Computed values

* Bi3TlCs4 (space group #25): r²SCAN+rVV10 volume of the unit cell (8 atoms) 400.3 Å³
* beta-bismuth monoiodide (space group #12): PBE+D3(BJ) cell volume 634.0 Å³, number of atoms in the cell 16
* magnesium titanate (space group #140): GGA-PBE volume of the conventional unit cell 212.7 Å³, number of formula units Z 4, volume per atom 10.64 Å³
* Y2Mn2FeCoGe4 (space group C222): r²SCAN unit cell volume (20 atoms) 342.3 Å³
* Al3GaPSb3 (space group #160): r²SCAN conventional cell volume (hexagonal axes) 651.3 Å³, number of formula units Z 3
* copper magnesium tin sulfide (space group #82): GGA-PBE unit cell volume (Z = 2) 339.0 Å³
* Sn2SeS (space group #26): LDA cell volume V 191.8 Å³, number of formula units Z 2
* PdBi2 (space group #12): GGA-PBEsol unit cell volume 144.6 Å³, number of atoms in the cell 6
* B1 yttrium monosulfide: LDA conventional cell volume (Z = 4) 157.6 Å³
* NaAlSe2 (space group P-3m1): LDA unit-cell volume 80.52 Å³, number of formula units Z 1, volume per atom 20.13 Å³
* SnZrSe4 (space group #10): vdW-DF-cx unit cell volume 158.9 Å³, number of formula units Z 1, volume per atom 26.48 Å³
* LuCuS2 (space group P3m1): LDA cell volume V (Z = 1) 72.67 Å³
* BaSr2BiI3 (space group P4/mmm): HSE06 cell volume V (Z = 1) 322.6 Å³
* Au2Na (space group Fd-3m): PET-OMAD-S (machine-learned potential) cell volume V (Z = 8) 473.7 Å³
* CoLuSi (space group #129): r²SCAN unit-cell volume (Z = 2) 97.21 Å³, volume per atom 16.20 Å³
* CdZnS2 (space group Ima2): GGA-PBE volume of the unit cell 736.7 Å³, number of formula units Z 8
* β-silicon nitride (space group #176): WC volume of the unit cell (14 atoms) 147.9 Å³
* U2SO3Cl4 (space group #160): LDA+U conventional cell volume (hexagonal axes, 30 atoms) 623.9 Å³
* RbNa3Mg4F12 (space group Cmcm): GGA-PBEsol unit-cell volume 962.4 Å³, number of atoms in the cell 80
* rutile tin dioxide (space group #136): LDA cell volume (6 atoms) 72.47 Å³
* Bi2Sb2STeSe4 (space group #6): PBE+D3(BJ) volume of the unit cell 278.0 Å³, number of atoms in the cell 10, volume per atom 27.80 Å³
* Ni4Fe (space group #12): GGA-PBEsol unit cell volume (Z = 2) 105.3 Å³
* GaTlF4 (space group #62): r²SCAN+rVV10 unit cell volume (24 atoms) 337.9 Å³, volume per atom 14.08 Å³
* La6PtSn2 (space group P-62m): r²SCAN unit cell volume 290.3 Å³, number of atoms in the cell 9
* ordered MgSe0.5Te0.5 (space group #123): r²SCAN+D3(BJ) conventional cell volume (4 atoms) 92.19 Å³
* WTiBa2O6 (space group #123): GGA-PBE unit cell volume 132.7 Å³, number of atoms in the cell 10, volume per atom 13.27 Å³
* RbN3 (space group P4/mmm): PET-MAD-S 1.6+D3(BJ) (machine-learned potential) volume of the conventional unit cell 76.52 Å³, number of formula units Z 1
* zinc thiogallate (space group #111): GGA-PBEsol unit cell volume 141.8 Å³, number of formula units Z 1
* SnTiCrO6 (space group #102): r²SCAN+U unit cell volume (Z = 2) 191.9 Å³
* YPSe2Te2 (space group #187): PBE+D3(BJ) cell volume 156.9 Å³, number of atoms in the cell 6
* In4BPAs4 (space group #44): vdW-DF2 unit cell volume (Z = 2) 553.1 Å³
* AuSn2Sb (space group R3m): GGA-PBEsol unit-cell volume (hexagonal axes, Z = 3) 309.5 Å³